crystal; symmetry; method; result
CoTa2; I4/mcm, no. 140; MACE-MPA-0 (machine-learned potential); "unit-cell volume 187.5 Å³; number of formula units Z 4"
AsGa5InN5; P3m1, no. 156; PBEsol; "unit-cell volume 163.3 Å³; number of atoms in the cell 12"
PtPdSe4; P21/c; rev-vdW-DF2; "volume of the conventional unit cell (12 atoms) 267.5 Å³; volume per atom 22.29 Å³"
AgCuHgS4Si; I-4, no. 82; HSE12s; "unit cell volume 335.5 Å³; number of formula units Z 2; volume per atom 20.97 Å³"
BiSbZr2; R3m, no. 160; r2SCAN; "unit cell volume (hexagonal axes, 12 atoms) 309.6 Å³; volume per atom 25.80 Å³"
CaGePt; Imm2, no. 44; r2SCAN; "unit-cell volume (12 atoms) 237.3 Å³; volume per atom 19.77 Å³"
CdTe; -; LDA; conventional cell volume (8 atoms) 263.7 Å³
Cu4RhTi; F-43m, no. 216; r2SCAN; "volume of the unit cell (Z = 4) 299.8 Å³; volume per atom 12.49 Å³"
AgSb2AlTe5; P3m1; rev-vdW-DF2; "unit cell volume (Z = 1) 259.3 Å³; volume per atom 28.82 Å³"
Ge6Mo5Si6Tc; P2/c, no. 13; r2SCAN; "cell volume V (36 atoms) 508.7 Å³; volume per atom 14.13 Å³"
beta-HgS; F-43m, no. 216; optB88-vdW; "unit cell volume (Z = 4) 218.5 Å³; volume per atom 27.31 Å³"
Fe4O9Pb3; R-3, no. 148; r2SCAN+U; unit cell volume (hexagonal axes, 192 atoms) 3289 Å³
GaLi2Rh; F-43m, no. 216; PBEsol; "conventional cell volume 210.1 Å³; number of formula units Z 4"
Ba3N4Sc2; C2/c, no. 15; r2SCAN; "unit cell volume 730.1 Å³; number of atoms in the cell 36"
EuCl5; Cmmm; r2SCAN+rVV10; "conventional cell volume 330.1 Å³; number of atoms in the cell 12; volume per atom 27.51 Å³"
O2SZn3; P42/mnm, no. 136; r2SCAN+rVV10; "unit cell volume 348.2 Å³; number of formula units Z 4; volume per atom 14.51 Å³"
Br6Cs3Lu; Fm-3m, no. 225; PET-OMAD-S (machine-learned potential); unit-cell volume (40 atoms) 1743 Å³
O2Si; P6222, no. 180; AM05; unit cell volume (9 atoms) 124.4 Å³
AgCuNi2Sn4; P2/m, no. 10; r2SCAN; unit cell volume (8 atoms) 150.2 Å³
CGa2S; I-42d, no. 122; LDA; "unit cell volume 250.7 Å³; number of atoms in the cell 16"
Ir2YO6; P-31m; HISS; unit cell volume (Z = 1) 110.6 Å³
A15 GaMo3; -; PBEsol; "volume of the unit cell 118.5 Å³; number of formula units Z 2"
MoSn2Te5; P3, no. 143; r2SCAN+rVV10; volume of the unit cell (Z = 4) 977.3 Å³
AgKTe; P-6m2, no. 187; PET-OMAD-S (machine-learned potential); "volume of the conventional unit cell 94.60 Å³; number of atoms in the cell 3; volume per atom 31.53 Å³"